| Compound | Space group | Method | Remark | Result |
|---|---|---|---|---|
| Rb2TeS | R3m, no. 160 | r2SCAN+rVV10 | - | magnetic moment per formula unit 0.00 μB |
| potassium thallium vanadium oxide K5TlV2O7 | Pc, no. 7 | PBE+U | another spin order may be lower | net moment per formula unit 2.00 μB |
| La2CuSiN4 | P-1, no. 2 | r2SCAN | the magnetic order is undecided | magnetic moment 0.04 μB per formula unit |
| titanium manganese antimonide TiMnSb | Pnma, no. 62 | TASK | doubtful | total magnetic moment per formula unit 1.99 μB |
| lithium titanium tantalum nitride LiTiTa3N5 | C2, no. 5 | r2SCAN | - | M_tot per f.u. 0.00 μB |
| calcium indium cobalt oxide Ca2InCoO5 | Cc, no. 9 | r2SCAN | - | magnetic moment 0.00 μB per formula unit |
| Hf2Fe3Ir | R-3m | r2SCAN | - | net moment 6.86 μB/formula unit |
| TiCrFeGa intermetallic | F-43m, no. 216 | r2SCAN | - | net moment 3.0 μB/formula unit |